{"compound": "Rb3NaF4", "space_group": "I4/mmm", "method": "r2SCAN", "electron density-of-states effective mass [m_e]": 0.51, "electron effective density of states (Nc) at 300 K [per cm³]": 9e+18, "CB1–CB2 separation [eV]": 2.11, "mh* [m_e]": 3.0, "hole DOS mass mdh [m_e]": 15, "Nv at 300 K [per cm³]": 1.5e+21}
{"compound": "YSb3Te6", "space_group": "P21/m", "method": "r2SCAN+rVV10", "electron density-of-states effective mass [m_e]": 1.0, "electron effective density of states (Nc) at 300 K [per cm³]": 2.6e+19, "CB1–CB2 separation [eV]": 0.01, "mh* [m_e]": 0.61, "hole DOS mass mdh [m_e]": 0.78, "Nv at 300 K [per cm³]": 1.7e+19}
{"compound": "Ca2CuO3", "space_group": "Immm", "method": "r2SCAN", "electron density-of-states effective mass [m_e]": 4.4, "electron effective density of states (Nc) at 300 K [per cm³]": 2.3e+20, "energy separation to the next conduction band of the same spin [eV]": 1.49, "mh* [m_e]": 0.81, "hole DOS mass mdh [m_e]": 2.6, "Nv at 300 K [per cm³]": 1e+20}
{"compound": "Rb2NaLaCl6", "space_group": "P21/c", "method": "r2SCAN+rVV10", "electron density-of-states effective mass [m_e]": 34, "electron effective density of states (Nc) at 300 K [per cm³]": 5.1e+21, "CB1–CB2 separation [eV]": 0.00, "mh* [m_e]": 17, "hole DOS mass mdh [m_e]": 19, "Nv at 300 K [per cm³]": 2.1e+21}